Computed values

Within r2SCAN+rVV10, monoclinic PtCOI2 in C2/c is found to have an average Pt Bader charge of 0.21 e, an average C Bader charge of 1.15 e, an average O Bader charge of -1.16 e and an average I Bader charge of -0.10 e. trigonal magnesium dibromide in P-3m1 was studied in r2SCAN+rVV10, where its E_hull equals 0.0 meV/atom, its energy of cohesion equals 3.30 eV/atom and its crystal density equals 3.85 g/cm3. Measurements on it find a cohesive energy of 3.12 eV per atom (heats of formation) and a density of 3.72 g/cm³ (trigonal). Within DFT-r2SCAN, a random solid solution of Zr0.75Fe0.25Pt3 in Pm-3m is found to have an energy of mixing of -3.5 meV/atom, an interaction parameter Ω of -0.074 eV per shared site, a crystal density of 17.45 g/cm3 and a relative volume deviation from Vegard's law of 0.2 %. Within BEEF-vdW, monoclinic PbHf10Si in C2/m is found to have a computed band-gap energy of 0.00 eV. AuCu2Ag in I-4m2 was studied in DFT-r2SCAN, where its V/N equals 14.5 Å3/atom. triclinic C20H18N4 in P-1 was studied in r2SCAN+rVV10 shifted to the HSE06 gap, where its computed absorption threshold measured from the band-gap energy equals 0.09 eV, its direct-transition absorption onset at α = 10 × 10⁴ cm⁻¹ equals 2.89 eV, its direct absorption coefficient at 589 nm equals 0.00 per μm and its ideal solar cell efficiency η (thickness L = 0.5 μm, direct absorption) equals 4.9 %. Within r2SCAN+rVV10, Ga2SnSb in I-42d is found to have a N(EF) of 0.52 per eV per atom. Al3O4F in Cc was studied in DFT-r2SCAN, where its switching energy barrier ΔE (upper limit) equals 197 meV/atom, its upper bound on the polar well depth equals 72.6 meV/atom, its upper bound on the theoretical polarization switching field equals 65.1 MV/cm and its energy difference ΔE (non-polar reference minus polar structure) equals 197 meV/atom. Within HSE06+D3, a two-dimensional (2D) nanosheet of tetragonal Y2O2BrI in P4mm (1L nanosheet) (remark: doubtful) is found to have a VBM depth below vacuum of 6.80 eV. Within DFT-r2SCAN, rhombohedral PdK2Te3O12 in R-3m is found to have a Pugh's ratio B/G of 1.41, a longitudinal speed of sound of 6.75 km/s, a shear-wave speed cs of 4.08 km/s, a Debye-averaged speed of sound of 4.51 km/s, a Debye temperature (ΘD) of 555 K and a κ_min of 1.4 W/m·K. hexagonal InZn5Ba5 in P-6m2 was studied in DFT-r2SCAN, where its 5p-projected electron count per Ba site in the occupied bands equals 6.0, its occupied Ba 5p band center relative to the Fermi level equals -14.27 eV, its 3d-projected electron count per Zn site in the occupied bands equals 10, its occupied Zn 3d band center relative to the Fermi level equals -7.22 eV, its 5s-projected electron count per In site in the occupied bands equals 1.7 and its occupied In 5s band center relative to the Fermi level equals -4.73 eV. Within r2SCAN+rVV10, monoclinic Bi2Ba5 in C2/c is found to have a modulus of rigidity of 9.7 GPa, a tensile modulus of 24.8 GPa, a Poisson's ratio ν of 0.28, a crystal density of 5.34 g/cm3, an incompressibility K of 17.9 GPa and an A^U of 1.0.